Calculated properties

Compound  Symmetry  System  Method  Remark  Result
cadmium(II) sulfide (CdS)  P6_3mc, no. 186  substitutional Co on the Cd site (Co_Cd), 2a site at (0, 0, 0)  r2SCAN+rVV10 with HSE06 band edges  further charges may be stable  PL band width W(300 K) for electron capture by the +1 state 0.28 eV
Y2In  P6_3/mmc, no. 194  -  r2SCAN meta-GGA  -  principal EFG component V_zz at the In site 2.43 ×10²¹ V/m²; In-site field-gradient asymmetry parameter 0.00; magnitude of e²qQ/h at the In site 45.4 MHz; highest In NQR frequency 7.56 MHz
MgGe2O5  P-1, no. 2  -  r2SCAN meta-GGA  -  DOS effective mass m_d* of the conduction band 0.34 m₀; N_c at 300 K 5e+18 cm^-3; gap to the next-higher conduction band 2.51 eV; effective mass (holes) 4.2 m₀; valence-band density-of-states effective mass 6.1 m₀; N_v at 300 K 3.7e+20 cm^-3
Nb5MoPt4  P4/mmm, no. 123  -  GGA-PBEsol  -  enthalpy of formation -0.38 eV atom⁻¹